Calculated properties

Q: What does HSE06 hybrid DFT give for rock-salt SnSe (Fm-3m)?
A: The unit cell volume (8 atoms) is 216.6 Å³.

Task: estimate the DFT (PBE) result for AgIn2LiS4 (I-4).
Answer: unit cell volume 389.0 Å³ and number of atoms in the cell 16

Q: What does r2SCAN meta-GGA give for Mn3RuS6 (R-3)?
A: The unit cell volume (hexagonal axes, Z = 3) is 516.3 Å³ and the volume per atom is 17.21 Å³.

Task: estimate the DFT (PBEsol) result for C3GePb3Sn (R3m).
Answer: unit cell volume (hexagonal axes) 494.1 Å³, number of formula units Z 3 and volume per atom 20.59 Å³

Task: estimate the r2SCAN meta-GGA result for CdCuTaTi2 (I4mm).
Answer: unit cell volume (10 atoms) 167.2 Å³

Task: estimate the r2SCAN meta-GGA result for Ba2InSe5Y (Cmc2_1).
Answer: unit cell volume 1095 Å³ and number of formula units Z 4

Task: estimate the MACE-MPA-0 (machine-learned potential) result for Nb2CrMo (P4/mmm).
Answer: unit cell volume (4 atoms) 64.26 Å³

Q: What does r2SCAN meta-GGA give for AsCa2Cu2Sb (Amm2)?
A: The unit cell volume is 259.8 Å³, the number of atoms in the cell is 12 and the volume per atom is 21.65 Å³.

Q: What does r2SCAN meta-GGA give for GePd6SbSn (P-6)?
A: The unit cell volume is 148.5 Å³ and the number of atoms in the cell is 9.

Q: What does MACE-MPA-0 (machine-learned potential) give for BNb2O (R-3m)?
A: The unit cell volume (hexagonal axes) is 141.4 Å³ and the number of atoms in the cell is 12.

Q: What does MACE-MPA-0 (machine-learned potential) give for LaNbO6Pb2 (Pmm2)?
A: The unit cell volume (10 atoms) is 182.4 Å³.

Task: estimate the CHGNet 0.3.0 (machine-learned potential) result for Fe7Ge4 (P-6m2).
Answer: unit cell volume 142.2 Å³, number of atoms in the cell 11 and volume per atom 12.92 Å³

Q: What does rev-vdW-DF2 give for alpha-Ta2C (P-3m1)?
A: The unit cell volume (Z = 1) is 41.37 Å³ and the volume per atom is 13.79 Å³.

Q: What does r2SCAN meta-GGA give for AgAuK2S2 (C2/m)?
A: The unit cell volume (Z = 2) is 369.4 Å³.

Task: estimate the DFT (PBEsol) result for spinel MgNi2O4.
Answer: unit cell volume 554.7 Å³, number of atoms in the cell 56 and volume per atom 9.905 Å³

Task: estimate the r2SCAN meta-GGA result for La3Ir2B2N3 (I4/mmm).
Answer: unit cell volume (Z = 2) 302.6 Å³

Task: estimate the HSE06 hybrid DFT result for LiRuBi2O6 (R3) (remark: not the ground state).
Answer: unit cell volume (hexagonal axes, Z = 3) 381.8 Å³

Task: estimate the HSE06 hybrid DFT result for SrCu2Ga2 (P4/nmm).
Answer: unit cell volume 193.8 Å³ and number of atoms in the cell 10

Task: estimate the MS2 result for chalcopyrite AgGaTe2.
Answer: unit cell volume 478.4 Å³ and number of formula units Z 4

Task: estimate the SevenNet-0 (machine-learned potential) result for hexagonal close-packed Y.
Answer: unit cell volume (2 atoms) 65.09 Å³ and volume per atom 32.54 Å³

Task: estimate the r2SCAN meta-GGA result for Cu7Se4 (C2/m).
Answer: unit cell volume 784.5 Å³ and number of atoms in the cell 44

Task: estimate the r2SCAN meta-GGA result for Ti2Ru5B4 (Pbam).
Answer: unit cell volume 244.4 Å³ and number of atoms in the cell 22

Task: estimate the revPBE+D3(BJ) result for ordered Si0.25Ge0.75 (P3m1).
Answer: unit cell volume 177.0 Å³, number of atoms in the cell 8 and volume per atom 22.13 Å³

Q: What does r2SCAN meta-GGA give for PtScZn (Pnma)?
A: The unit cell volume (12 atoms) is 206.5 Å³.

Task: estimate the r2SCAN+U result for Fe2MoO9Sr3 (C2/m).
Answer: unit cell volume 734.4 Å³ and number of atoms in the cell 60

Task: estimate the vdW-DF3-opt2 result for BaHgSe2 (Pmc2_1).
Answer: unit cell volume (16 atoms) 494.7 Å³

Task: estimate the r2SCAN meta-GGA result for Ca3IrN3 (Cmcm).
Answer: unit cell volume (Z = 4) 435.1 Å³ and volume per atom 15.54 Å³

Q: What does DFT (PBEsol) give for ordered In0.75Ga0.25Te (I-42m)?
A: The unit cell volume (16 atoms) is 475.9 Å³.

Task: estimate the r2SCAN meta-GGA result for F6NaRu (R-3) (remark: doubtful: two programs disagree under PBEsol).
Answer: unit cell volume (hexagonal axes) 349.1 Å³ and number of formula units Z 3

Q: What does PET-MAD-S 1.6+D3(BJ) (machine-learned potential) give for CdIn2S4 (R-3m)?
A: The unit cell volume (hexagonal axes, 21 atoms) is 453.1 Å³.

Task: estimate the DFT (PBEsol) result for NbRb3SeTe3 (R3m).
Answer: unit cell volume (hexagonal axes) 959.0 Å³ and number of atoms in the cell 24

Task: estimate the r2SCAN meta-GGA result for Al5Rh (I4/mcm).
Answer: unit cell volume 394.4 Å³ and number of atoms in the cell 24